Simulation summary

| Formula | Space group | Method | Result |
|---|---|---|---|
| CoPtBr₆ | R3̄ | HSE | cell volume V (hexagonal axes) 615.9 Å³; number of atoms in the cell 24; volume per atom 25.66 Å³ |
| BaLa2Co | R3m | GGA-PBEsol | unit cell volume (hexagonal axes, Z = 3) 415.3 Å³ |
| BAl3N3Sb | P3m1 | r²SCAN+rVV10 | unit cell volume 107.8 Å³; number of formula units Z 1 |
| Rb₂BaThTe₄ | P2/m | PET-OMat-S+D3(BJ) (machine-learned potential) | volume of the unit cell 333.9 Å³; number of atoms in the cell 8 |